{"compound": "Ca2CoZnC", "space_group": "P4/mmm, #123", "method": "r2SCAN", "magnetic moment per formula unit [μB]": 0.00}
{"compound": "Tm3GeO", "space_group": "Pm-3m, #221", "method": "PBE", "remark": "4f moments left out", "magnetic moment per formula unit [μB]": 0.00}
{"compound": "TlFeO(CO3)", "space_group": "P-1, #2", "method": "r2SCAN+U", "magnetic moment per formula unit [μB]": 0.00}
{"compound": "ThAgTl", "space_group": "P6_3mc, #186", "method": "PBE", "magnetic moment per formula unit [μB]": 0.00}
{"compound": "MgPt4Al4", "space_group": "R-3m", "method": "PBE", "magnetic moment per formula unit [μB]": 0.00}
{"compound": "CdZn2Be2Te5", "space_group": "I-42d", "method": "r2SCAN+rVV10", "magnetic moment per formula unit [μB]": 0.00}
{"compound": "MgCrRh2", "space_group": "P4/mmm, #123", "method": "HSE06", "remark": "other calculations of this phase find no net moment", "magnetic moment per formula unit [μB]": 2.78}
{"compound": "L21 Co2VGa", "method": "PBEsol", "magnetic moment per formula unit [μB]": 2.0}
{"compound": "KMoO2", "space_group": "R-3m", "method": "r2SCAN+U", "magnetic moment per formula unit [μB]": 0.00}
{"compound": "Ni9Ag2AuC3", "space_group": "P-3m1, #164", "method": "r2SCAN", "remark": "another spin order may be lower", "magnetic moment per formula unit [μB]": 2.82}
{"compound": "Ti4CoBi2", "space_group": "I4/mcm, #140", "method": "r2SCAN", "magnetic moment per formula unit [μB]": 0.00}
{"compound": "Na3V6O13", "space_group": "C2/m, #12", "method": "r2SCAN", "remark": "another spin order may be lower", "magnetic moment per formula unit [μB]": 7.00}
{"compound": "B2 CoAl", "space_group": "Pm-3m", "method": "r2SCAN", "magnetic moment per formula unit [μB]": 0.00}
{"compound": "AuCu3-type YIn3", "space_group": "Pm-3m", "method": "r2SCAN", "magnetic moment per formula unit [μB]": 0.00}
{"compound": "CaRh6GeBi3", "space_group": "P-6m2, #187", "method": "r2SCAN", "magnetic moment per formula unit [μB]": 0.00}
{"compound": "SrLaO2Br", "space_group": "Cmmm, #65", "method": "r2SCAN+D3", "magnetic moment per formula unit [μB]": 0.00}
{"compound": "Ag5Se3", "space_group": "P-1, #2", "method": "r2SCAN", "magnetic moment per formula unit [μB]": 0.00}
{"compound": "Ag6ReF12", "space_group": "R-3, #148", "method": "r2SCAN", "magnetic moment per formula unit [μB]": 1.00}
{"compound": "CeBiSe2F2", "space_group": "R-3m, #166", "method": "r2SCAN+rVV10", "remark": "the magnetic order is undecided", "magnetic moment per formula unit [μB]": 1.00}
{"compound": "Hf5Hg3N3", "space_group": "P3m1, #156", "method": "r2SCAN", "magnetic moment per formula unit [μB]": 0.00}
{"compound": "YTa3N6", "space_group": "P2_1/m, #11", "method": "r2SCAN", "magnetic moment per formula unit [μB]": 0.00}
{"compound": "MnIn", "space_group": "Pm-3m", "method": "LDA", "remark": "not the ground state", "magnetic moment per formula unit [μB]": 0.00}
{"compound": "TiPo2O6", "space_group": "Aea2", "method": "HSE06", "magnetic moment per formula unit [μB]": 0.00}
{"compound": "vanadium beryllide (VBe12)", "space_group": "I4/mmm, #139", "method": "r2SCAN+rVV10", "magnetic moment per formula unit [μB]": 0.00}
{"compound": "Mn23B6", "space_group": "Fm-3m, #225", "method": "r2SCAN", "magnetic moment per formula unit [μB]": 6.65}
{"compound": "Li2Sn2Te3", "space_group": "R-3m", "method": "HSE06+D3", "magnetic moment per formula unit [μB]": 0.00}
{"compound": "CaMg8Ni4", "space_group": "I4/mmm, #139", "method": "r2SCAN", "magnetic moment per formula unit [μB]": 0.00}
{"compound": "C14 CrBe2", "method": "PBE", "magnetic moment per formula unit [μB]": 0.00}
{"compound": "K3CeP2S8", "space_group": "P2_1/c, #14", "method": "MVS", "magnetic moment per formula unit [μB]": 1.00}
{"compound": "Be4H3Cl5", "space_group": "P2, #3", "method": "r2SCAN", "magnetic moment per formula unit [μB]": 0.00}
{"compound": "MgIr4Al3", "space_group": "Cmmm", "method": "r2SCAN", "magnetic moment per formula unit [μB]": 0.00}
{"compound": "Co3NiCu2", "space_group": "P4mm, #99", "method": "LDA", "remark": "another spin order may be lower", "magnetic moment per formula unit [μB]": 5.33}